DFT results

We ran r2SCAN on L11 PtCu (space group R-3m) and found that its volume of the conventional unit cell (hexagonal axes) is 81.68 Å³ and its number of atoms in the cell is 6.
We ran r2SCAN on GeNi16P5 (space group P-1, triclinic) and found that its volume of the conventional unit cell is 235.2 Å³ and its number of formula units Z is 1.
When C3P3Ta2V4 (space group C2/c, monoclinic) is calculated with r2SCAN, the volume of the conventional unit cell is 571.2 Å³ and the number of formula units Z is 4.
When Al3P2Sb (space group I-4m2, tetragonal) is calculated with PBEsol, the volume of the conventional unit cell is 277.4 Å³, the number of formula units Z is 2 and the volume per atom is 23.12 Å³.
We ran PET-MAD-S 1.6 (machine-learned potential) on vacancy-ordered double perovskite Cs2WCl6 (space group Fm-3m) and found that its volume of the conventional unit cell is 1073 Å³, its number of atoms in the cell is 36 and its volume per atom is 29.81 Å³.
When Al2InAs3 (space group Cmc21) is calculated with LDA, the volume of the conventional unit cell is 571.0 Å³, the number of formula units Z is 4 and the volume per atom is 23.79 Å³.
We ran RPBE on antiferroelectric orthorhombic HfO3Pb and found that its volume of the conventional unit cell (Z = 8) is 596.0 Å³ and its volume per atom is 14.90 Å³.
We ran GFN1-xTB (tight binding) on CuAu-ordered GaP0.5As0.5 and found that its volume of the conventional unit cell (4 atoms) is 92.71 Å³ and its volume per atom is 23.18 Å³.
We ran PBEsol on HfTe2 (space group P-3m1, trigonal) and found that its volume of the conventional unit cell (3 atoms) is 86.12 Å³.
We ran PET-OMAD-S+D3(BJ) (machine-learned potential) on ordered Cs0.5K0.5Na0.5Li0.5Te (space group Pmm2, orthorhombic) and found that its volume of the conventional unit cell (6 atoms) is 193.3 Å³ and its volume per atom is 32.22 Å³.
When Ag2CoVO4 (space group P2/c) is calculated with PBE+U, the volume of the conventional unit cell is 202.4 Å³ and the number of atoms in the cell is 16.
When β-MgMoO4 is calculated with r2SCAN0, the volume of the conventional unit cell (Z = 8) is 630.2 Å³.
We ran PBEsol on Al2As3B3Sb2 (space group Imm2, orthorhombic) and found that its volume of the conventional unit cell is 377.2 Å³ and its number of atoms in the cell is 20.
We ran r2SCAN on Mo3PdSe8 (space group R-3, rhombohedral) and found that its volume of the conventional unit cell (hexagonal axes, Z = 3) is 726.8 Å³.
We ran r2SCAN on Li2S3Si (space group Cmc2_1, orthorhombic) and found that its volume of the conventional unit cell is 469.7 Å³, its number of atoms in the cell is 24 and its volume per atom is 19.57 Å³.
We ran PBEsol on IrNb (space group Cmcm, orthorhombic) and found that its volume of the conventional unit cell is 128.4 Å³ and its number of atoms in the cell is 8.